{"compound": "LaInTeO6", "space_group": "P312, No. 149", "method": "r2SCAN", "B/G ratio": 2.52, "longitudinal speed of sound [km s⁻¹]": 5.79, "transverse acoustic velocity [km s⁻¹]": 2.95, "mean sound velocity vm [km s⁻¹]": 3.30, "Debye temperature θD [K]": 404, "theoretical minimum κL [W/mK]": 1.1}
{"compound": "La3ZnO6", "space_group": "Cmc21", "method": "r2SCAN", "free-carrier plasma frequency [eV]": 0.33, "Fermi velocity vF (rms) [×10⁵ m/s]": 0.68, "ρ·λ [×10⁻¹⁶ Ω m²]": 360, "lowest free-carrier plasma energy [eV]": 0.20, "maximum plasma frequency [eV]": 0.44, "product of resistivity and electron mean free path along the most favourable axis [×10⁻¹⁶ Ω m²]": 213}
{"compound": "MgPt6Sn", "space_group": "P4/mmm, No. 123", "method": "MACE-MPA-0 (machine-learned potential)", "lowest ω_opt(Γ) (< 0 if imaginary) [1/cm]": 68.23}
{"compound": "ZnCrSF5", "space_group": "P1, No. 1", "method": "r2SCAN+U", "300 K effective density of valence-band states NV [per cm³]": 8.1e+20, "VB1–VB2 splitting in the spin channel of the VBM [eV]": 0.71, "absolute VBM↑–VBM↓ separation [eV]": 0.00}
{"compound": "LiTlTe2", "space_group": "I-42d", "method": "r2SCAN+rVV10", "average volume per atom [Å³/atom]": 33.6}
{"compound": "K3CmF8", "space_group": "I4/mmm, No. 139", "method": "r2SCAN", "μCm [Bohr magnetons]": 5.05}
{"compound": "Gd2NBi", "space_group": "P4/nmm", "method": "HSE06", "theoretical band gap [eV]": 0.00}
{"compound": "SrPd2Bi", "space_group": "R-3m, No. 166", "method": "r2SCAN+rVV10", "free-carrier plasma frequency [eV]": 4.61, "Fermi velocity vF (rms) [×10⁵ m/s]": 6.06, "ρ·λ [×10⁻¹⁶ Ω m²]": 15.9, "lowest free-carrier plasma energy [eV]": 2.01, "maximum plasma frequency [eV]": 5.46, "product of resistivity and electron mean free path along the most favourable axis [×10⁻¹⁶ Ω m²]": 11.9}
{"compound": "C2H2BrN3Zn", "space_group": "P2_1/c, No. 14", "method": "HSE06", "theoretical band gap [eV]": 5.83}
{"compound": "Ba3Sr3Ir3Al2Ga", "space_group": "Cm", "system": "-0.8% uniaxial strain along [010]", "method": "r2SCAN", "mean density of states in a window of roughly ±0.4 eV centred on EF [states/eV per atom]": 0.764, "strain energy Es [meV/atom]": 0.329, "tension-positive uniaxial stress [GPa]": -0.350}
{"compound": "Pt3Os/amorphous HfO2 interface", "method": "r2SCAN", "remark": "a learned potential made the glass", "Φm,vac (separated metal slab) [eV]": 5.266, "ideal work of separation with unrelaxed surfaces [J/m2]": 1.352}
{"compound": "Sr5Fe4WO15", "space_group": "C2/m, No. 12", "method": "r2SCAN+U", "300 K effective density of valence-band states NV [per cm³]": 6.4e+19, "VB1–VB2 splitting in the spin channel of the VBM [eV]": 0.12, "absolute VBM↑–VBM↓ separation [eV]": 0.33}
{"compound": "MgPt2Al4", "space_group": "R-3m, No. 166", "method": "PBEsol", "mass density [g/cm3]": 7.78, "DOS at the Fermi level [per eV per atom]": 0.26}
{"compound": "K2PtC2", "space_group": "P-3m1, No. 164", "method": "HSE06 with spin–orbit coupling", "Seebeck coefficient S of the undoped material at 900 K [μV/K]": -94}
{"compound": "C10H7N5O2", "space_group": "Cc, No. 9", "method": "r2SCAN+rVV10", "mh* (∥ a) [m_0]": 2.1}
{"compound": "Ta2Ni3S8", "space_group": "Pbam, No. 55", "system": "F_S, 4h position, fractional coordinates 0.08, 0.36, 0.5", "method": "HSE06", "remark": "further charges may be stable", "transition level ε(1+/0) measured from the VBM [eV]": 0.30, "transition level ε(1+/0) measured down from the CBM [eV]": 0.79}
{"compound": "K3Ba4AgHf4Ta4O24", "space_group": "P-43m, No. 215", "method": "r2SCAN", "mass density [g/cm3]": 7.90, "signed distance to the hull of all other phases (positive above) [meV/atom]": 10, "atomization energy per atom [eV atom⁻¹]": 6.69}
{"compound": "HgBeS2", "space_group": "I-42d, No. 122", "system": "H_i, in the growth environment that most promotes this defect", "method": "r2SCAN with HSE06 band edges", "energy of formation for net charge +1 with the electron chemical potential at the VBM [eV]": 0.01, "energy of formation for net charge -1 with the electron chemical potential at the VBM [eV]": 4.46}
{"compound": "cubic yttrium sesquioxide", "space_group": "Ia-3, No. 206", "system": "Zr_Y, crystallographic site 8a located at 0, 0, 0", "method": "HSE06", "remark": "further charges may be stable", "full width at half maximum of the emission band at 300 K for hole capture at charge 0 [eV]": 0.68}
{"compound": "Chevrel-phase Mo3Te4", "method": "HSE06", "remark": "doubtful: the k-points may have missed a band edge, or a crossing of bands", "theoretical HOMO-LUMO gap [eV]": 0.102}
{"compound": "Y3Sc2Sb3", "space_group": "P6_3/mcm, No. 193", "method": "r2SCAN+rVV10", "absolute value of the spin moment μS at the Sc site (SOC included) [Bohr magnetons]": 0.40, "net spin moment with SOC [μB per formula unit]": 1.53}
{"compound": "Y6BSe3S2", "space_group": "C2/m, No. 12", "method": "r2SCAN", "Y–B nearest-neighbor distance [Å]": 2.59, "Y–S nearest-neighbor distance [Å]": 2.78, "Y–Se nearest-neighbor distance [Å]": 2.88}
{"compound": "LaNi4As2", "space_group": "R-3m, No. 166", "method": "r2SCAN", "ε1 at 633 nm": 1.8, "optical dielectric constant (imaginary part, 633 nm)": 14}
{"compound": "1T-vanadium(IV) sulfide", "system": "at a pressure of 3 GPa", "method": "LDA", "mean density of states in a window of roughly ±0.2 eV centred on EF [states/eV per atom]": 0.656, "mean Fermi velocity ⟨vF⟩ [10⁵ m/s]": 3.582}
{"compound": "Sr3PdGa2", "space_group": "Pnma, No. 62", "method": "r2SCAN", "magnetization M [μB/atom]": 0.04}
{"compound": "TiWP2", "space_group": "P-3m1", "method": "r2SCAN", "ε1 at 633 nm": -2.6, "optical dielectric constant (imaginary part, 633 nm)": 24}
{"compound": "VIrCo", "space_group": "P63/mmc", "system": "+0.75% biaxial strain in the (0001) plane", "method": "r2SCAN", "mean density of states in a window of roughly ±0.2 eV centred on EF [states/eV per atom]": 0.654, "strain energy Es [meV/atom]": 2.748, "average in-plane stress (tensile positive) [GPa]": 4.758}
{"compound": "LTP", "space_group": "R-3c, No. 167", "system": "hole carriers", "method": "HSE06 with spin–orbit coupling", "absolute Seebeck coefficient S(T = 300 K) at doping level N = 1e+18 cm⁻³ [μV/K]": 599, "absolute Seebeck coefficient S(T = 300 K) at doping level N = 1e+19 cm⁻³ [μV/K]": 401, "absolute Seebeck coefficient S(T = 300 K) at doping level N = 1e+20 cm⁻³ [μV/K]": 211, "absolute Seebeck coefficient S(T = 300 K) at doping level N = 1e+21 cm⁻³ [μV/K]": 70}
{"compound": "MgIn2SnO6", "space_group": "R3, No. 146", "method": "HSE06", "electronic dielectric constant": 3.83, "optical refractive index": 1.96, "double refraction": 0.048, "reflectance R (hν < Eg)": 0.105, "clamped-ion polarisability [Å³ per formula unit]": 13.8}
{"compound": "Ca2PtIrN2", "space_group": "Pmmm, No. 47", "method": "r2SCAN", "C44 [GPa]": 36.4, "C55 [GPa]": 29.8, "C66 [GPa]": 26.5}
{"compound": "La3Au4Si4", "space_group": "Immm, No. 71", "method": "r2SCAN", "intraband plasma energy at the r2SCAN level [eV]": 2.95, "r2SCAN square-wire resistivity ρ (w = 8 nm, T = 300 K) [μΩ·cm]": 58.2, "ρph(77 K) from Ziman's formula with r2SCAN [μΩ·cm]": 8.95, "Drude relaxation time at 300 K (r2SCAN) [fs]": 10.9, "temperature coefficient of the phonon-limited resistivity at 300 K [% per K]": 0.360, "r2SCAN electrical resistivity anisotropy ratio (max/min)": 3.23}
{"compound": "AuCu3-type PuPb3", "method": "r2SCAN", "mass density [g/cm3]": 12.5, "measured": "density 12.86 g/cm³ (probably ordered AuCu3 type, X-ray)"}